First-principles data

r2SCAN gives hexagonal NaHg<sub>2</sub>O<sub>2</sub>I (P6<sub>2</sub>22) a square root of the per-axis mean-square displacement (MSD) of Na at 298 K of 0.158 Å, a square root of the per-axis mean-square displacement (MSD) of Hg at 298 K of 0.128 Å, a square root of the per-axis mean-square displacement (MSD) of O at 298 K of 0.134 Å and a square root of the per-axis mean-square displacement (MSD) of I at 298 K of 0.145 Å.
r2SCAN gives hexagonal Ba<sub>2</sub>ZnGe<sub>3</sub> (P6<sub>3</sub>/mmc) an EFG V<sub>zz</sub> (Ba) of -1.37 ×10²¹ V/m², a Ba-site field-gradient asymmetry parameter of 0.00, a magnitude of C<sub>Q</sub>(Ba) of 7.83 MHz, a max. NQR freq. (Ba) of 3.92 MHz, an EFG V<sub>zz</sub> (Zn) of 10.9 ×10²¹ V/m² and a Zn-site field-gradient asymmetry parameter of 0.00.
r2SCAN+DMFT at 600 K with a fixed double counting, paramagnetic predicts that rhombohedral Y<sub>4</sub>Mn<sub>3</sub>Ga<sub>4</sub>Al (R3m) (double counting: fixed, kelvin: 600) has a DMFT-calculated electronic gap of the paramagnet of 0.0 eV, a largest long-lived local moment along one axis in paramagnetic DMFT of 2.91 μ_B and a maximum instantaneous local moment along a single axis (DMFT) of 3.25 μ_B.
r2SCAN predicts that orthorhombic TaNb<sub>6</sub>Sb (Amm2) has a resistivity × MFP, worst axis of 21.0 ×10⁻¹⁶ Ω m².
r2SCAN predicts that LaCo2B2 (I4/mmm) has a T<sub>c</sub> (μ* = 0.10) of 0.32 K and a T<sub>c</sub> (μ* = 0.16) of 0.00 K.
r2SCAN+rVV10 predicts that monoclinic RhTeCl (C2/m) (at T = 600 K) has a lattice thermal conductivity κ<sub>L</sub> in the a direction of 1.5 W/mK, a lattice thermal conductivity κ<sub>l</sub> in the b direction of 7.6 W/mK and a phonon thermal conductivity parallel to c of 4.7 W/mK.
HSE06 predicts that tetragonal RhCo<sub>2</sub> (P4/nmm) has a net spin moment of 1.6 μB/atom.
HSE06 predicts that cubic CdYAuGa (F-43m) has a lowest optical-branch frequency at the BZ center (negative for an imaginary mode) of 87.04 cm^-1.
r2SCAN+U predicts that rhombohedral NiSc<sub>2</sub>SnO<sub>6</sub> (R3) has an average Bader charge of Ni of 1.34 e, an average Bader charge of Sc of 2.11 e, an average Bader charge of Sn of 2.51 e and an average Bader charge of O of -1.35 e.
r2SCAN gives orthorhombic Sc<sub>3</sub>Cu<sub>4</sub>Si<sub>4</sub> (Immm) a bulk modulus B<sub>0</sub> of 129 GPa.
r2SCAN+rVV10 gives orthorhombic Cs<sub>2</sub>Ag<sub>2</sub>HfTe<sub>4</sub> (C222) a calculated smallest direct gap of 2.12 eV and a calculated electronic band gap E<sub>g</sub> with SOC included of 1.68 eV.
r2SCAN+rVV10 gives amorphous La<sub>27.2</sub>Al<sub>5.8</sub>Zr<sub>3.9</sub>Hf<sub>1.9</sub>O<sub>61.2</sub> (remark: a learned potential made the glass) an average Z*(Al) of 2.67 e, an average Z*(Hf) of 4.73 e, an average Z*(La) of 4.07 e, an average Z*(O) of -2.52 e and an average Z*(Zr) of 4.86 e.
r2SCAN predicts that orthorhombic Ca$_2$N$_5$NbW (Cmc2$_1$) (at 300 K) has a median group velocity of heat-carrying phonons along the direction of highest thermal conductivity of 2.3 km s⁻¹ and a median τ<sub>ph</sub> (heat carriers, highest-κ direction) of 4.7 ps.
r2SCAN+rVV10 gives monoclinic AsBa$_2$PbSb (P2$_1$/m) a NN Pb–As separation of 2.84 Å, a NN Pb–Sb separation of 2.98 Å and a NN Ba–As separation of 3.12 Å.
r2SCAN gives tetragonal ThCd<sub>2</sub>Pb (P4/mmm) a 6d orbital population per Th atom (occupied states) of 3.5, an E<sub>F</sub>-referenced center of mass of the occupied Th 6d partial DOS of -2.00 eV, a 5f orbital population per Th atom (occupied states) of 0.4, an E<sub>F</sub>-referenced center of mass of the occupied Th 5f partial DOS of -1.08 eV, a 4d orbital population per Cd atom (occupied states) of 9.9 and an E<sub>F</sub>-referenced center of mass of the occupied Cd 4d partial DOS of -8.99 eV.
r2SCAN gives La3Mg2In (P4/mmm) an unscreened Drude plasma energy of 2.90 eV, a lowest bare plasma energy over all polarisations of 2.78 eV, a first (lowest) plasmon energy of 10.60 eV, a plasmonic quality factor −ε<sub>1</sub>/ε<sub>2</sub> at 633 nm of 0.17, a solar-weighted absorptance of an optically thick sample of 41 % and a fraction of daylight transmitted by a 10-nm-thick film of 24 %.